Computed values

Compound; Space group; System; measured; Method; Result
IrPt3; P4/mmm; -; -; GGA-PBEsol; "lowest ω_opt(Γ) (< 0 if imaginary) 81.71 1/cm; mean coefficient of linear thermal expansion at T = 300 K 7.723 ppm/K; Grüneisen parameter at 300 K 2.547; Cp at 300 K 102.44 J/(mol K); S at 298.15 K 158.72 J/(mol K)"
KCeS2; R-3m; -; -; r2SCAN+rVV10; "heat capacity at constant volume (50 K) 29.2 J/(mol K); heat capacity at constant volume (100 K) 64.8 J/(mol K); heat capacity at constant volume (200 K) 88.4 J/(mol K); heat capacity at constant volume (298 K) 94.4 J/(mol K); heat capacity at constant volume (600 K) 98.4 J/(mol K); heat capacity at constant volume (1000 K) 99.2 J/(mol K)"
cubic CoNi3Se4; No. 215; -; -; PBEsol+DMFT; electronic heat capacity coefficient 28.680 mJ/(mol K²)
Ba3CaSn3; Cmcm; -; -; r2SCAN meta-GGA; "ΔE_hull 63 meV atom⁻¹; cohesive energy (E_coh) 3.34 eV per atom; DOS at EF 0.12 per eV per atom; unrenormalised electronic heat capacity coefficient 1.96 mJ/(mol K²); calculated density 4.86 g/cm³; spin-orbit-corrected formation energy per atom -0.777 eV per atom"
tetragonal SrPt2Bi4; No. 136; -; -; r2SCAN+rVV10; "ΔE_hull 106 meV atom⁻¹; cohesive energy (E_coh) 3.89 eV per atom; DOS at EF 0.47 per eV per atom; unrenormalised electronic heat capacity coefficient 7.77 mJ/(mol K²); calculated density 11.63 g/cm³; spin-orbit-corrected formation energy per atom -0.328 eV per atom"
tetragonal Ba2CaCu2Tl2O8; No. 139; at 12 GPa; -; PBEsol+DMFT; electronic heat capacity coefficient 4.30 mJ/(mol K²)
cubic IrInSn; No. 216; -; -; r2SCAN meta-GGA; "ΔE_hull 32 meV atom⁻¹; cohesive energy (E_coh) 4.55 eV per atom; DOS at EF 0.50 per eV per atom; unrenormalised electronic heat capacity coefficient 3.51 mJ/(mol K²); calculated density 11.07 g/cm³; spin-orbit-corrected formation energy per atom -0.280 eV per atom"
tetragonal Cu2Ag3; No. 129; -; -; r2SCAN meta-GGA; "ΔE_hull 39 meV atom⁻¹; cohesive energy (E_coh) 3.24 eV per atom; DOS at EF 0.29 per eV per atom; unrenormalised electronic heat capacity coefficient 3.35 mJ/(mol K²); calculated density 10 g/cm³"
LaAg2Au2; I4/mmm; -; -; r2SCAN meta-GGA; "ΔE_hull 47 meV atom⁻¹; cohesive energy (E_coh) 3.79 eV per atom; DOS at EF 0.39 per eV per atom; unrenormalised electronic heat capacity coefficient 4.60 mJ/(mol K²); calculated density 11.23 g/cm³; spin-orbit-corrected formation energy per atom -0.493 eV per atom"
cubic Ti3Zn2O; No. 213; -; -; r2SCAN meta-GGA; "ΔE_hull 0.0 meV atom⁻¹; cohesive energy (E_coh) 4.46 eV per atom; DOS at EF 0.65 per eV per atom; unrenormalised electronic heat capacity coefficient 9.24 mJ/(mol K²); calculated density 6.11 g/cm³"
cubic Ni2FeS4; No. 227; -; density = 4.725 g/cm³ (violarite, spinel type, 298 K, X-ray diffraction); r2SCAN meta-GGA; "ΔE_hull 0.0 meV atom⁻¹; cohesive energy (E_coh) 4.20 eV per atom; DOS at EF 0.45 per eV per atom; unrenormalised electronic heat capacity coefficient 7.49 mJ/(mol K²); calculated density 4.47 g/cm³"
orthorhombic Fe3Rh; No. 71; -; -; r2SCAN meta-GGA; "ΔE_hull 17 meV atom⁻¹; cohesive energy (E_coh) 5.01 eV per atom; DOS at EF 0.38 per eV per atom; unrenormalised electronic heat capacity coefficient 3.56 mJ/(mol K²); calculated density 8.90 g/cm³"